Simulation summary

We ran r2SCAN on cubic perovskite YRh3B (remark: the magnetic order is undecided) and found that its net spin moment is 0.11 μB/atom.

We ran r2SCAN with hybrid band edges on a P0.7Hf0.3O2.35 gate dielectric on GaN (remark: a learned potential made the glass; this method failed a lab check: barrier for electrons) and found that its conduction-band edge of the insulator above that of the semiconductor is 3.944 eV.